When NiCrF$_5$ (C2/c) is calculated with GGA-PBEsol, the cell volume is 338.7 Å³, the number of formula units Z is 4 and the volume per atom is 12.10 Å³.
When PtAlSn (F$\bar{4}$3m) is calculated with r2SCAN meta-GGA, the cell volume (Z = 4) is 234.6 Å³.
We ran PBE+D3(BJ) on In2Ga2SSe3 (P3m1) and found that its cell volume is 208.9 Å³, its number of atoms in the cell is 8 and its volume per atom is 26.11 Å³.
When rocksalt titanium(IV) carbide is calculated with GGA-PBEsol, the cell volume (8 atoms) is 79.21 Å³.
We ran r2SCAN meta-GGA on Cd$_5$Be$_3$Se$_6$Te$_2$ (R3m) and found that its cell volume (hexagonal axes) is 1239 Å³ and its number of atoms in the cell is 48.
We ran r2SCAN meta-GGA on SrSnF6 (R-3) and found that its cell volume (hexagonal axes) is 476.2 Å³, its number of atoms in the cell is 24 and its volume per atom is 19.84 Å³.
We ran r2SCAN+D3(BJ) on magnesium titanium trioxide (P4mm) and found that its cell volume is 61.01 Å³ and its number of formula units Z is 1.
When Nd$_3$Ni$_2$Al$_2$Ge (Cmcm) is calculated with GGA-PBE, the cell volume (Z = 4) is 684.8 Å³ and the volume per atom is 21.40 Å³.